r²SCAN gives Au4Mn (space group I4/m, #87) a volume of the unit cell of 170.5 Å³, a number of atoms in the cell of 10 and a volume per atom of 17.05 Å³. r²SCAN gives Cu6PbO8 (space group Fm-3m, #225) a volume of the unit cell (60 atoms) of 788.4 Å³ and a volume per atom of 13.14 Å³. r²SCAN predicts that V2MgH6 (space group I4/mmm, #139) has a cell volume of 127.6 Å³ and a number of atoms in the cell of 18. r2SCAN+rVV10 predicts that Sn2Pb2Se3Te (space group Amm2, #38) has a volume of the unit cell of 457.9 Å³ and a number of formula units Z of 2. SevenNet-0 (machine-learned potential) predicts that Cu2LuLaO2S2 (space group P4mm, #99) has a cell volume of 126.6 Å³, a number of atoms in the cell of 8 and a volume per atom of 15.82 Å³. r2SCAN+D3(BJ) predicts that C6H14Fe2N4O4Te2 (space group P-1) has a volume of the unit cell (32 atoms) of 372.9 Å³. PET-OMat-S (machine-learned potential) gives ScCo3B2 (space group P6/mmm) a volume of the conventional unit cell (Z = 1) of 61.44 Å³. PET-OMAD-S (machine-learned potential) predicts that zinc-blende ZnSe (space group F-43m) has a unit cell volume (Z = 4) of 179.0 Å³. LDA gives K2H2S (space group C2/c, #15) a volume of the conventional unit cell of 369.2 Å³, a number of atoms in the cell of 20 and a volume per atom of 18.46 Å³. GGA-PBE predicts that AlB2-type TiB2 (space group P6/mmm) has a conventional cell volume (Z = 1) of 25.69 Å³ and a volume per atom of 8.562 Å³. GGA-PBEsol gives CdAg5 (space group C2/m, #12) a unit-cell volume of 205.2 Å³ and a number of formula units Z of 2. r²SCAN gives GaAu2Ti (space group Fm-3m, #225) a cell volume (Z = 4) of 265.2 Å³ and a volume per atom of 16.58 Å³. HSE06 predicts that AgCuAu2Sc2 (space group I4/mmm, #139) has a cell volume of 425.1 Å³, a number of atoms in the cell of 24 and a volume per atom of 17.71 Å³. HSE06 predicts that BiSnCu (space group F-43m, #216) has a unit-cell volume (12 atoms) of 294.0 Å³. SevenNet-0 (machine-learned potential) predicts that Au9CuAg2 (space group C2/m, #12) has a volume of the unit cell of 423.0 Å³ and a number of atoms in the cell of 24. r2SCAN+D3(BJ) gives Ti3SeS5 (space group P31m) a conventional cell volume (Z = 1) of 176.1 Å³ and a volume per atom of 19.56 Å³. PET-OMat-S (machine-learned potential) gives AuAgSrSiTe3Se (space group P1, #1) a unit cell volume of 251.5 Å³ and a number of atoms in the cell of 8. AM05 gives AgRu4MoNb2 (space group P4/mmm, #123) a unit cell volume (8 atoms) of 120.2 Å³. r²SCAN gives BaCa4 (space group Immm) a volume of the conventional unit cell of 481.0 Å³, a number of atoms in the cell of 10 and a volume per atom of 48.10 Å³. GGA-PBEsol gives TiNbC (space group R3m) a conventional cell volume (hexagonal axes, 9 atoms) of 120.0 Å³. r2SCAN+rVV10 gives Ga5Co4K (space group P4/nmm, #129) a cell volume V (20 atoms) of 342.2 Å³. PET-OMat-S (machine-learned potential) predicts that Ca2SnS2Se2 (space group I4/mmm) has a unit cell volume of 373.3 Å³ and a number of formula units Z of 2. PET-OMAD-S (machine-learned potential) predicts that C2GeSi7 (space group R3m, #160) has a cell volume (hexagonal axes) of 477.6 Å³ and a number of formula units Z of 3. r2SCAN+U+rVV10 predicts that MnLiRb2Br6 (space group P-3m1, #164) has a volume of the conventional unit cell of 290.3 Å³ and a number of atoms in the cell of 10.